According to r²SCAN, AuNa₃S₂ in R3̄c, rhombohedral has a root-mean-square displacement of Na along one axis at 298 K of 0.145 Å, a root-mean-square displacement of Au along one axis at 298 K of 0.120 Å and a root-mean-square displacement of S along one axis at 298 K of 0.125 Å.

At the r2SCAN+rVV10 level, CdK₄As₂ in R3̄m, rhombohedral shows a root-mean-square displacement of K along one axis at 298 K of 0.181 Å, a root-mean-square displacement of Cd along one axis at 298 K of 0.152 Å and a root-mean-square displacement of As along one axis at 298 K of 0.150 Å.

According to r²SCAN, Cs₂PO₃F in Pnma, orthorhombic has a root-mean-square displacement of Cs along one axis at 298 K of 0.150 Å, a root-mean-square displacement of P along one axis at 298 K of 0.124 Å, a root-mean-square displacement of O along one axis at 298 K of 0.175 Å and a root-mean-square displacement of F along one axis at 298 K of 0.207 Å.

At the r2SCAN+rVV10 level, orthorhombic CuGeO₃ shows a root-mean-square displacement of Cu along one axis at 298 K of 0.094 Å, a root-mean-square displacement of Ge along one axis at 298 K of 0.078 Å and a root-mean-square displacement of O along one axis at 298 K of 0.102 Å.

According to r²SCAN, Ca₃BO₃As in P6₃/mmc, hexagonal has a root-mean-square displacement of Ca along one axis at 298 K of 0.089 Å, a root-mean-square displacement of B along one axis at 298 K of 0.075 Å, a root-mean-square displacement of As along one axis at 298 K of 0.091 Å and a root-mean-square displacement of O along one axis at 298 K of 0.093 Å.

At the r²SCAN level, Co₂Mo₄C in Fd3̄m, cubic shows a root-mean-square displacement of Mo along one axis at 298 K of 0.060 Å, a root-mean-square displacement of Co along one axis at 298 K of 0.064 Å and a root-mean-square displacement of C along one axis at 298 K of 0.064 Å.

At the r²SCAN level, GaPdTeO₆ in C2/c, monoclinic shows a root-mean-square displacement of Pd along one axis at 298 K of 0.056 Å, a root-mean-square displacement of Ga along one axis at 298 K of 0.067 Å, a root-mean-square displacement of Te along one axis at 298 K of 0.055 Å and a root-mean-square displacement of O along one axis at 298 K of 0.073 Å.

At the r2SCAN+rVV10 level, InI in Cmcm, orthorhombic shows a root-mean-square displacement of In along one axis at 298 K of 0.204 Å and a root-mean-square displacement of I along one axis at 298 K of 0.155 Å.

At the r²SCAN level, Y2S3 in Pnma shows a root-mean-square displacement of Y along one axis at 298 K of 0.080 Å and a root-mean-square displacement of S along one axis at 298 K of 0.083 Å.

At the r²SCAN level, Pd₁₆S₇ in I4̄3m, cubic shows a root-mean-square displacement of Pd along one axis at 298 K of 0.092 Å and a root-mean-square displacement of S along one axis at 298 K of 0.093 Å.

At the r²SCAN level, Na4MgSi2Se6 in C2 shows a root-mean-square displacement of Na along one axis at 298 K of 0.155 Å, a root-mean-square displacement of Mg along one axis at 298 K of 0.123 Å, a root-mean-square displacement of Si along one axis at 298 K of 0.097 Å and a root-mean-square displacement of Se along one axis at 298 K of 0.112 Å.

At the r2SCAN+rVV10 level, GaAgGeSe₄ in I4̄, tetragonal shows a root-mean-square displacement of Ag along one axis at 298 K of 0.150 Å, a root-mean-square displacement of Ga along one axis at 298 K of 0.115 Å, a root-mean-square displacement of Ge along one axis at 298 K of 0.101 Å and a root-mean-square displacement of Se along one axis at 298 K of 0.113 Å.

At the r²SCAN level, La2OSeF2 in P63/m shows a root-mean-square displacement of La along one axis at 298 K of 0.075 Å, a root-mean-square displacement of O along one axis at 298 K of 0.084 Å, a root-mean-square displacement of Se along one axis at 298 K of 0.088 Å and a root-mean-square displacement of F along one axis at 298 K of 0.098 Å.

At the r²SCAN level, Ca2ScTaO6 in P21/c shows a root-mean-square displacement of Ca along one axis at 298 K of 0.083 Å, a root-mean-square displacement of Sc along one axis at 298 K of 0.062 Å, a root-mean-square displacement of Ta along one axis at 298 K of 0.054 Å and a root-mean-square displacement of O along one axis at 298 K of 0.081 Å.

At the r2SCAN+rVV10 level, KNdSiS4 in P21 shows a root-mean-square displacement of K along one axis at 298 K of 0.159 Å, a root-mean-square displacement of Nd along one axis at 298 K of 0.107 Å, a root-mean-square displacement of Si along one axis at 298 K of 0.103 Å and a root-mean-square displacement of S along one axis at 298 K of 0.117 Å.

At the r²SCAN level, Cu₂EuGe₂ in I4/mmm, tetragonal shows a root-mean-square displacement of Eu along one axis at 298 K of 0.081 Å, a root-mean-square displacement of Cu along one axis at 298 K of 0.103 Å and a root-mean-square displacement of Ge along one axis at 298 K of 0.088 Å.